[HSE12s] ordered ScHf₁.₅Zr₀.₅Zn₃ (space group I4mm, #107): unit cell volume = 443.7 Å³, number of atoms in the cell = 24
[PET-OMat-S (machine-learned potential)] ordered Sr₀.₅Ca₀.₅H₂ (space group Pmn2₁, #31): unit cell volume (12 atoms) = 161.0 Å³
[optB86b-vdW] hcp nickel: unit cell volume (2 atoms) = 21.26 Å³, volume per atom = 10.63 Å³
[GGA-PBEsol] Ti₃Co₂Cu₃ intermetallic (space group P6̄2m, #189): unit cell volume = 103.9 Å³, number of formula units Z = 1, volume per atom = 12.98 Å³
[r2SCAN+rVV10] Bi₂LuTlO₄I₂ (space group P4/mmm, #123): unit cell volume (Z = 1) = 211.4 Å³
[r²SCAN] scandium zirconium indium boride (ScZr₂InB) (space group P4/mmm, #123): unit cell volume = 101.0 Å³, number of formula units Z = 1
[optB88-vdW] hexagonal Laves phase Mg₂Ca: unit cell volume (12 atoms) = 332.6 Å³, volume per atom = 27.72 Å³
[r²SCAN] barium palladium selenide (BaPdSe) (space group I4/mmm, #139): unit cell volume (24 atoms) = 765.4 Å³
[PET-MAD-S 1.6 (machine-learned potential)] niobium vanadium nitride (Nb₂VN₃) (space group P6̄m2, #187): unit cell volume = 60.89 Å³, number of formula units Z = 1
[MACE-MPA-0 (machine-learned potential)] HoSb2O4Cl (space group P4/mmm): unit cell volume = 124.1 Å³, number of atoms in the cell = 8
[optB86b-vdW] NH₄OF₅ (space group C2, #5): unit cell volume = 249.7 Å³, number of formula units Z = 2, volume per atom = 11.35 Å³
[r²SCAN] LaAu₉Zn₃ intermetallic (space group C2/m, #12): unit cell volume (26 atoms) = 472.2 Å³
[HSE] BaMgPdCd intermetallic (space group R3m, #160): unit cell volume (hexagonal axes, 12 atoms) = 347.4 Å³
[r2SCANh] hcp elemental thallium: unit cell volume (2 atoms) = 59.64 Å³
[WC] BN (space group F-43m): unit cell volume = 47.61 Å³, number of formula units Z = 4
[r²SCAN] Hf₆PtSn intermetallic (space group P3̄, #147): unit cell volume = 490.0 Å³, number of atoms in the cell = 24
[SevenNet-0 (machine-learned potential)] La5ScIn2N2 (space group I4/mmm): unit cell volume (Z = 2) = 512.3 Å³, volume per atom = 25.61 Å³
[r2SCAN+D3] defect chalcopyrite zinc selenogallate: unit cell volume (Z = 2) = 331.7 Å³
[r2SCAN+rVV10] potassium indium chloride (KInCl₂) (space group P4/mmm, #123): unit cell volume (4 atoms) = 123.5 Å³
[r²SCAN] ordered Hf₀.₂₅Zr₀.₂₅Ti₀.₅N (space group Cccm, #66): unit cell volume = 343.1 Å³, number of atoms in the cell = 32
[r²SCAN] BaGeSi (space group Pnma, #62): unit cell volume = 724.3 Å³, number of atoms in the cell = 24
[r²SCAN] Gd3Sc2S7 (space group C2/m): unit cell volume = 519.4 Å³, number of formula units Z = 2
[r²SCAN] Fe₂SiN₃ (space group Cmc2₁, #36): unit cell volume (24 atoms) = 254.4 Å³, volume per atom = 10.60 Å³
[r²SCAN] strontium hafnium nickel oxide (Sr₂HfNiO₆) (space group Fm3̄m, #225): unit cell volume = 477.7 Å³, number of formula units Z = 4
[r2SCAN+rVV10] Cu₅Pd intermetallic (space group P4/mmm, #123): unit cell volume (Z = 1) = 71.48 Å³
[r²SCAN] In₂Be₃Si₆O₁₈ (space group P6/mcc, #192): unit cell volume = 736.6 Å³, number of atoms in the cell = 58
[GGA-PBE] CoPd (space group Pnma): unit cell volume = 106.7 Å³, number of atoms in the cell = 8
[optB88-vdW] half-Heusler ScPdSb (space group F-43m): unit cell volume = 262.4 Å³, number of formula units Z = 4
[r²SCAN] Ta₃FeO₆F₆ (space group P1̄, #2): unit cell volume = 229.3 Å³, number of formula units Z = 1, volume per atom = 14.33 Å³
[PET-MAD-S 1.6 (machine-learned potential)] yttrium rhodium telluride (YRhTe) (space group F4̄3m, #216): unit cell volume (12 atoms) = 275.5 Å³, volume per atom = 22.95 Å³
[PET-OMat-S (machine-learned potential)] Sc₂AgNaTe₂Se₂ (space group P4/mmm, #123): unit cell volume = 193.8 Å³, number of formula units Z = 1
[GGA-PBEsol] Mg₄ZnS₂Se₃ (space group I4̄m2, #119): unit cell volume = 477.6 Å³, number of formula units Z = 2